Simulation summary

Calculations on monoclinic Ra3Sc2O6 in Pc with r2SCAN yield a volume of the conventional unit cell of 409.0 Å³ and a number of formula units Z of 2.
Calculations on tetragonal Mg2Zr2Cd in I4/mmm with optB86b-vdW yield a volume of the conventional unit cell of 215.8 Å³ and a number of atoms in the cell of 10.
Calculations on tetragonal CuAlP4 in P42/n with r2SCAN+rVV10 yield a volume of the conventional unit cell of 225.7 Å³, a number of atoms in the cell of 12 and a volume per atom of 18.81 Å³.
With r2SCAN, we obtain for MgPt6Zn in P4/mmm a volume of the conventional unit cell of 119.7 Å³, a number of formula units Z of 1 and a volume per atom of 14.96 Å³.
With r2SCAN+U, we obtain for SrNiTi(PO4)3 in R3 a volume of the conventional unit cell (hexagonal axes, 108 atoms) of 1346 Å³ and a volume per atom of 12.46 Å³.
Calculations on cubic NaGeI3 with PBEsol yield a volume of the conventional unit cell (Z = 1) of 190.6 Å³ and a volume per atom of 38.12 Å³.
With r2SCAN+D3(BJ), we obtain for Pt4S5Te3 in Pm a volume of the conventional unit cell (12 atoms) of 249.8 Å³.
Calculations on trigonal Cs2ZrWCl6 in P-3m1 with PET-MAD-S 1.6 (machine-learned potential) yield a volume of the conventional unit cell of 274.3 Å³ and a number of formula units Z of 1.
Calculations on tetragonal Rh3Co2 in I4/mmm with HSE06 (remark: doubtful) yield a volume of the conventional unit cell (Z = 2) of 133.1 Å³.
Calculations on monoclinic ZnAs2 in P21/c with AM05 yield a volume of the conventional unit cell of 554.9 Å³ and a number of atoms in the cell of 24.
Calculations on cubic LaCaAlTiO6 in F-43m with PBEsol yield a volume of the conventional unit cell of 439.2 Å³ and a number of formula units Z of 4.
With r2SCAN, we obtain for monoclinic HBO2 in P21 a volume of the conventional unit cell of 110.9 Å³ and a number of formula units Z of 4.
With PBE+D3(BJ), we obtain for W2S3Se in P3m1 a volume of the conventional unit cell of 107.9 Å³ and a number of formula units Z of 1.
With r2SCAN, we obtain for rhombohedral TaTiSi2 in R-3m a volume of the conventional unit cell (hexagonal axes) of 199.9 Å³ and a number of formula units Z of 3.
With LDA, we obtain for cubic LiPdGa2 in Fm-3m a volume of the conventional unit cell of 218.3 Å³ and a number of atoms in the cell of 16.
With r2SCAN+rVV10, we obtain for orthorhombic FrGdCdSe3 in Cmcm a volume of the conventional unit cell of 772.1 Å³ and a number of atoms in the cell of 24.
Calculations on monoclinic YNbO4 in P2/c with r2SCAN yield a volume of the conventional unit cell of 146.6 Å³ and a number of formula units Z of 2.
With PET-OMat-S+D3(BJ) (machine-learned potential), we obtain for BaZnCl4 in Pbcn a volume of the conventional unit cell of 682.0 Å³ and a number of atoms in the cell of 24.
With HSE06, we obtain for orthorhombic Zr6Cr3Ir2Au in Cmmm (remark: doubtful) a volume of the conventional unit cell of 438.2 Å³ and a number of formula units Z of 2.
Calculations on rhombohedral Sn2Si3 in R-3m with GFN1-xTB (tight binding) yield a volume of the conventional unit cell (hexagonal axes) of 785.4 Å³, a number of formula units Z of 6 and a volume per atom of 26.18 Å³.
With GFN1-xTB (tight binding), we obtain for tetragonal In4NPAs2 in P-4m2 a volume of the conventional unit cell (Z = 1) of 193.7 Å³.
With HSE06, we obtain for Y4AsSb2Se in P2/m a volume of the conventional unit cell (8 atoms) of 214.4 Å³ and a volume per atom of 26.80 Å³.
With r2SCAN+rVV10, we obtain for CdSc2Se4 in Fd-3m a volume of the conventional unit cell (56 atoms) of 1416 Å³.
Calculations on rhombohedral YZr2Au4Zn in R-3m with r2SCAN yield a volume of the conventional unit cell (hexagonal axes) of 482.2 Å³, a number of formula units Z of 3 and a volume per atom of 20.09 Å³.
Calculations on monoclinic Cd2Zn4SOTe4 in C2 with r2SCAN yield a volume of the conventional unit cell of 610.1 Å³ and a number of formula units Z of 2.
With r2SCAN, we obtain for hexagonal SrPt in P63/mmc a volume of the conventional unit cell (4 atoms) of 110.1 Å³.
Calculations on Zr6PtSb2 in P-62m with r2SCAN yield a volume of the conventional unit cell (Z = 1) of 198.3 Å³.
Calculations on rhombohedral HfMoCSi in R3m with revTPSS yield a volume of the conventional unit cell (hexagonal axes, Z = 3) of 168.5 Å³.
Calculations on monoclinic HfZrTiS3Se3 in Cm with BEEF-vdW yield a volume of the conventional unit cell of 449.9 Å³ and a number of atoms in the cell of 18.
Calculations on rhombohedral B2Sc3N5 in R3m with PBEsol yield a volume of the conventional unit cell (hexagonal axes, 30 atoms) of 324.3 Å³.
Calculations on orthorhombic BaAuGa3 in Cmcm with r2SCAN yield a volume of the conventional unit cell (Z = 4) of 448.6 Å³.
Calculations on orthorhombic BaCdH4 in Cmc21 with r2SCAN yield a volume of the conventional unit cell (Z = 4) of 355.2 Å³.